monoclinic CaTl₂Br₄ [No. 12] by DFT-PBEsol => volume of the conventional unit cell (Z = 2) 465.3 Å³
rhombohedral ZnPbBiAs [No. 160] by r2SCAN+rVV10 => unit cell volume (hexagonal axes, Z = 3) 371.8 Å³
cubic CsKCd₂Cl₆ [No. 225] by r2SCAN+rVV10 => volume of the unit cell 1118 Å³, number of atoms in the cell 40
Hg3Zn2Te5 [R3m] by DFT (LDA) => unit cell volume (hexagonal axes, 30 atoms) 937.9 Å³
IrSi [P21/c] by DFT-r2SCAN => unit cell volume (Z = 4) 110.4 Å³, volume per atom 13.79 Å³
tetragonal W₂ZnSi₃ [No. 99] by PET-OMat-S (machine-learned potential) => unit-cell volume 84.75 Å³, number of formula units Z 1
monoclinic WMo₃Te₈ [No. 6] by PBE+D3(BJ) => unit cell volume 289.9 Å³, number of formula units Z 1
orthorhombic Zn₃Se₂O [No. 36] by DFT-PBEsol => conventional cell volume 433.5 Å³, number of formula units Z 4, volume per atom 18.06 Å³
NaCl-type SnSb by DFT-PBE => cell volume V (Z = 4) 237.1 Å³
Cu2Mg5F12 [C2/m] by r2SCAN+rVV10 => cell volume 416.9 Å³, number of formula units Z 2
hexagonal VNb₂N₃ [No. 189] by DFT-r2SCAN => unit cell volume (6 atoms) 60.75 Å³
tetragonal LiBS₂ [No. 122] by r2SCAN+rVV10 => conventional cell volume 233.9 Å³, number of formula units Z 4
Ca2YAgSe4 [P2/m] by DFT-r2SCAN => unit-cell volume 201.3 Å³, number of atoms in the cell 8, volume per atom 25.16 Å³
BaGa4Se7 [Pc] by DFT-HSE06 => volume of the unit cell (Z = 2) 653.8 Å³
monoclinic Ca₂CoNi₂ [No. 12] by DFT-PBEsol (remark: not the ground state) => volume of the unit cell 173.2 Å³, number of formula units Z 2
cubic MgAgPtZn [No. 216] by DFT-r2SCAN => conventional cell volume 248.8 Å³, number of formula units Z 4
Pb3ZrNb2O9 [P4/mmm] by DFT-r2SCAN => unit cell volume 205.8 Å³, number of formula units Z 1, volume per atom 13.72 Å³
orthorhombic TiNbSi₄ [No. 22] by DFT-PBEsol => unit-cell volume (Z = 4) 338.2 Å³
orthorhombic CuNiF₄ [No. 65] by r2SCAN+U => unit cell volume (12 atoms) 133.2 Å³, volume per atom 11.10 Å³
cubic MgCu₄Tl [No. 216] by PET-OMat-S (machine-learned potential) => unit-cell volume 361.8 Å³, number of atoms in the cell 24, volume per atom 15.08 Å³
orthorhombic ZrTiSi₂ [No. 31] by DFT-PBEsol => unit cell volume 127.4 Å³, number of formula units Z 2
tetragonal Hf₃Te₂ [No. 139] by rVV10 => unit-cell volume (10 atoms) 254.6 Å³
tetragonal LuScIn₂ [No. 123] by optPBE-vdW => conventional cell volume (4 atoms) 95.81 Å³, volume per atom 23.95 Å³
trigonal Na₂Pb₂S₃ [No. 164] by r2SCAN+rVV10 => unit cell volume (Z = 1) 173.5 Å³, volume per atom 24.78 Å³
orthorhombic RuMnS₄ [No. 65] by DFT-PBE (remark: not the ground state) => conventional cell volume 206.1 Å³, number of formula units Z 2
In4NP3 [Pmm2] by DFT-HSE06 => volume of the conventional unit cell (Z = 1) 181.7 Å³
tetragonal In₃Ga₂Al₂As₇ [No. 119] by DFT-r2SCAN => unit-cell volume (Z = 2) 703.7 Å³
WSb2S [C2/m] by DFT-r2SCAN => unit cell volume (16 atoms) 389.0 Å³
orthorhombic Ga₂BiSbSe₈ [No. 65] by DFT-HSE06 => unit cell volume 635.4 Å³, number of formula units Z 2
cubic Co₉Se₈ [No. 225] by DFT-r2SCAN => volume of the conventional unit cell (68 atoms) 1132 Å³
orthorhombic YAgSe₂ [No. 19] by DFT-r2SCAN => unit cell volume 398.7 Å³, number of formula units Z 4
tetragonal Al₂AsP [No. 115] by r2SCANh => unit cell volume 86.32 Å³, number of formula units Z 1, volume per atom 21.58 Å³